First-principles data

With r2SCAN meta-GGA, we obtain for CaCu2Si2 in I4/mmm a DOS near EF (about ±0.2 eV) of 0.290 states/eV per atom, a direction-averaged Drude plasma frequency of 5.904 eV, a Drude ħω_p (ab-plane component) of 5.548 eV, a Drude plasma frequency for light polarized along c of 6.557 eV, a directionally averaged resistivity–mean free path product of 12.44 10⁻¹⁶ Ω m² and an in-plane ρ0 × λ (⊥ c) of 14.16 10⁻¹⁶ Ω m².